DFT results

Crystal, Space group, Theory, Remark, Result
Ga2PAs, Cmm2, GGA-PBEsol, -, cell volume V 682.1 Å³; number of formula units Z 8
TiPt3CuAg, Pm, EAM (force field), doubtful: it relaxed to a cell whose proportions differ from the given one's by over 8%, unit cell volume (Z = 1) 88.59 Å³; volume per atom 14.76 Å³
ordered HgIn0.5Al0.5I2, P1, r2SCAN meta-GGA, -, volume of the conventional unit cell 323.7 Å³; number of atoms in the cell 8; volume per atom 40.46 Å³
La2CuAuIn6, Amm2, GGA-PBEsol, -, unit cell volume (Z = 2) 480.6 Å³; volume per atom 24.03 Å³